formula; symmetry; functional; result
CoMnTc2O6; R3; r2SCAN+U; "unit-cell volume (hexagonal axes) 330.9 Å³; number of atoms in the cell 30; volume per atom 11.03 Å³"
TiFe4B8; Immm; r2SCAN; volume of the unit cell (Z = 2) 210.1 Å³
thortveitite-type Sc2Ge2O7; C2/m; LDA; "unit cell volume 268.1 Å³; number of atoms in the cell 22"
BaLuMn2O6; P4/mmm; MACE-MPA-0 (machine-learned potential); unit cell volume (10 atoms) 117.9 Å³
SrGeF; R-3m; r2SCAN; "cell volume (hexagonal axes, Z = 6) 375.2 Å³; volume per atom 20.85 Å³"
Ca2AuAs2; C2/m; r2SCAN; volume of the conventional unit cell (Z = 4) 473.2 Å³
CsScTe4; C2/m; r2SCAN+rVV10; cell volume (Z = 4) 880.3 Å³
NaCl-type neodymium nitride; -; rev-vdW-DF2; "cell volume 135.7 Å³; number of atoms in the cell 8"
Cs3AuGe4; Pmmn; PBEsol; "conventional cell volume 562.2 Å³; number of atoms in the cell 16"
dizirconium carbide; R-3m; LDA; "conventional cell volume (hexagonal axes, 9 atoms) 146.8 Å³; volume per atom 16.32 Å³"
WMoS3O; Amm2; PBEsol; volume of the unit cell (Z = 2) 191.4 Å³
SiSn; R3m; AM05; "volume of the conventional unit cell (hexagonal axes) 656.7 Å³; number of formula units Z 12"
trigonal antimony triiodide; -; r2SCAN+rVV10; volume of the unit cell (hexagonal axes, 24 atoms) 987.8 Å³
LaPdZnGe2; I-4m2; AM05; "cell volume V 188.3 Å³; number of atoms in the cell 10"
YNiGe2; Cmcm; MACE-MPA-0 (machine-learned potential); "unit cell volume (Z = 4) 289.1 Å³; volume per atom 18.07 Å³"
BaSrO2; R-3m; r2SCAN; "cell volume (hexagonal axes) 229.9 Å³; number of formula units Z 3"
ZnGaAl2; R3m; r2SCAN+rVV10; unit cell volume (hexagonal axes, 24 atoms) 380.6 Å³
FePdNi; I4mm; r2SCAN; "volume of the conventional unit cell 75.63 Å³; number of formula units Z 2"
C5H7N3O2S; P21/c; r2SCAN+rVV10; "unit-cell volume 715.0 Å³; number of formula units Z 4"
HgTe; P3221; optB88-vdW; volume of the conventional unit cell (Z = 3) 198.8 Å³
NaLa2AuO6; P21/c; HSEsol; "unit cell volume 263.2 Å³; number of atoms in the cell 20; volume per atom 13.16 Å³"
high-temperature hexagonal barium aluminate; -; r2SCAN+rVV10; cell volume (Z = 2) 206.4 Å³
silica; I4/mmm; PET-OMat-S (machine-learned potential); unit cell volume (Z = 8) 427.7 Å³
CuPdSn8; C222; PBEsol; "unit cell volume 468.5 Å³; number of formula units Z 2"
lithium sulfide; Pn-3m; PBEsol; "cell volume V (6 atoms) 140.5 Å³; volume per atom 23.42 Å³"
CaGaTeO5; C2/c; r2SCAN; "unit cell volume (32 atoms) 429.4 Å³; volume per atom 13.42 Å³"
BaBi2; Cmcm; r2SCAN+rVV10; cell volume (Z = 4) 440.6 Å³
PbP; P4/mmm; optB88-vdW; "unit-cell volume 52.54 Å³; number of atoms in the cell 2"
BaSI; Immm; PBEsol; "cell volume (Z = 4) 451.6 Å³; volume per atom 37.63 Å³"
PS2; C2; r2SCAN+D3(BJ); "unit cell volume (Z = 8) 552.6 Å³; volume per atom 23.03 Å³"
Zn5HgSe6; P3m1; Stillinger-Weber (force field); "unit cell volume 283.2 Å³; number of atoms in the cell 12"
ScPt2Si2; I4/mmm; r2SCAN; unit cell volume (Z = 2) 161.2 Å³